pyrite CuTe2 by r2SCAN meta-GGA → shear modulus G 22.4 GPa, modulus of elasticity 59.0 GPa, Poisson's ratio (μ) 0.32, density ρ 7.24 g/cm^3, B 54.7 GPa, universal anisotropy 0.27
MgY3N (Cmmm) by r2SCAN meta-GGA → shear modulus G 46.0 GPa, modulus of elasticity 113 GPa, Poisson's ratio (μ) 0.23, density ρ 4.31 g/cm^3, B 68.4 GPa, universal anisotropy 0.55